Calculated properties

| compound | symmetry | method | layer spacing in the crystal [Å] | shortest contact between layers [Å] |
|---|---|---|---|---|
| Br2F4IrTl2 | C2/m | r2SCAN+rVV10 | 5.82 | 3.27 |